First-principles data

compound  symmetry  system  functional  remark  result
KNiAsO4  R-3  at 300 K  r2SCAN+U  -  cutoff frequency for 50% of the phonon heat transport 51 cm⁻¹; cutoff frequency for 90% of the phonon heat transport 130 cm⁻¹
Sc2ZrZnC  P4/mmm  -  r2SCAN meta-GGA  -  ΔE_f -0.53 eV atom⁻¹
La6GaGe2  Immm  -  r2SCAN meta-GGA  -  maximum ρλ over the transport axes 84.5 ×10⁻¹⁶ Ω m²; degree of spin polarization of the current -7 %
HfNbCu2Sn4  P4mm  -  r2SCAN meta-GGA  -  11 component of the elastic stiffness tensor in Voigt notation 184 GPa; 12 component of the elastic stiffness tensor in Voigt notation 87.6 GPa; 13 component of the elastic stiffness tensor in Voigt notation 78.8 GPa; 33 component of the elastic stiffness tensor in Voigt notation 159 GPa; 44 component of the elastic stiffness tensor in Voigt notation 45.6 GPa; 66 component of the elastic stiffness tensor in Voigt notation 82.5 GPa
MgCd2Se2S  Cmc21  -  r2SCAN meta-GGA  -  powder SHG coefficient 6.88 pm/V; max. d_SHG (all polarizations parallel) 12.5 pm/V; Miller's delta 0.089 pm/V
vanadium tetraphosphide  C2/c  temperature: 300 K  r2SCAN meta-GGA  -  lattice thermal conductivity along the a axis 35 W m⁻¹ K⁻¹; lattice thermal conductivity along the b axis 17 W m⁻¹ K⁻¹; lattice thermal conductivity along [001] 23 W m⁻¹ K⁻¹
TaSiCSn  R3m  -  HSE06 hybrid DFT  -  softest optical mode frequency at q = 0 (negative if unstable) 52.16 cm⁻¹
MnBPO4(OH)2  P3221  -  r2SCAN+U shifted to the HSE06 gap  -  long-wavelength refractive index 1.61; high-frequency dielectric constant 2.60; n at 589 nm 1.63; Δn (long-wavelength limit) 0.016; birefringence at 589 nm 0.017; Abbe value 78
Rh2LiSi2  P4/mbm  in the Rh2PdSi2 lattice  GGA-PBEsol  doubtful  e-ph resistivity at 300 K (I ∥ ab) 26.48 μΩ cm; phonon contribution to the c-axis resistivity at 300 K 25.85 μΩ cm; electron-phonon coupling constant λ 0.336
NaNpO2(CO3)  Pmn21  -  r2SCAN meta-GGA  -  B/G 1.89; longitudinal elastic wave velocity (v_l) 3.74 km/s; shear wave velocity 2.08 km/s; mean sound speed 2.32 km/s; Θ_D 285 K; theoretical minimum κ_L 0.75 W m⁻¹ K⁻¹
Li4CoAlO6  C2  -  r2SCAN+U  -  separation of the two highest valence bands in the VBM spin channel 0.12 eV
Cs4GeCl6  R-3c  -  r2SCAN meta-GGA  -  r²SCAN bandgap excluding SOC 4.11 eV